First-principles data

MnAgAuZn (F4̄3m) was studied in r²SCAN, where its dNN(Ag–Zn) equals 2.75 Å, its dNN(Mn–Ag) equals 2.75 Å and its dNN(Mn–Au) equals 2.75 Å.
Y₂FeCo (Amm2) was studied in r²SCAN, where its dNN(Fe–Co) equals 2.27 Å, its dNN(Y–Co) equals 2.97 Å and its dNN(Y–Fe) equals 3.00 Å.
Within r²SCAN, Sr₂Ca₈Zn (C2/m) is found to have a dNN(Ca–Zn) of 2.99 Å, a smallest calcium–calcium separation d_min of 3.67 Å and a dNN(Sr–Ca) of 3.85 Å.
YAsS (I4/mmm) was studied in r²SCAN, where its smallest arsenic–arsenic separation d_min equals 2.70 Å and its dNN(Y–S) equals 2.79 Å.
Within r2SCAN+rVV10, C₂₈H₂₄Cl₂CuN₁₆O₈ (P1̄) is found to have a dNN(C–H) of 1.08 Å, a smallest nitrogen–nitrogen separation d_min of 1.13 Å, a dNN(C–N) of 1.33 Å, a dNN(O–Cl) of 1.45 Å and a dNN(Cu–N) of 1.97 Å.
Within r2SCAN+U, cobalt niobate (CoNb₂O₆) (P4₂/mnm) is found to have a dNN(Nb–O) of 1.97 Å and a dNN(Co–O) of 2.09 Å.
Within r²SCAN, Ba₈Ag₅Au (I4̄) is found to have a dNN(Ba–Au) of 3.30 Å and a dNN(Ba–Ag) of 3.35 Å.
La₄PtAl (P2₁/m) was studied in r²SCAN, where its dNN(La–Pt) equals 2.82 Å and its dNN(La–Al) equals 3.21 Å.